First-principles data

- iron ruthenium oxide (FeRuO3) (space group #7): r2SCAN+U magnetic moment 1.0 μB per formula unit
- TaFe2As3 (space group C2/m): r2SCAN+rVV10 total spin moment 5.08 μB/formula unit
- cubic germanium telluride (space group #225): optB86b-vdW total magnetic moment 0.00 μB per formula unit
- ReZrSe4 (space group Cmmm): PBEsol (remark: another spin order may be lower) magnetic moment 0.91 μB per formula unit